First-principles data

| Crystal | Space group | Theory | Remark | Total spin moment per formula unit [μB] |
|---|---|---|---|---|
| CaThF₆ | Fm-3m | PBE0 | - | 0.00 |
| LiMg₂CoAs₂ | P-4m2 | r2SCAN+rVV10 | the magnetic order is undecided | 2.00 |
| CrPt₃Te₈ | C2/m | HSE12s | other calculations of this phase find no net moment | 2.81 |
| PtSn₂V₂S₁₀ | P-3m1 | rev-vdW-DF2 | another spin order may be lower | 2.07 |
| BeGa₂O₄ | P-3m1 | r2SCAN meta-GGA | - | 0.00 |
| Eu₂Ta₂O₇ | Cmcm | PBE+U | - | 14.00 |
| protactinium(IV) chloride | I4₁/amd | DFT-LDA | other calculations of this phase find no net moment | 1.0 |
| LiAgPuS₃ | P2₁/m | r2SCAN meta-GGA | - | 0.00 |
| AgBiOS | P4/nmm | r2SCAN+rVV10 | - | 0.00 |
| LiBS2O8 | P-4 | r2SCAN meta-GGA | - | 0.00 |
| Cs₃TeI | P2₁/m | r2SCAN+rVV10 | - | 0.00 |
| CdNpTiO₆ | P-31c | r2SCAN+U | - | 1.00 |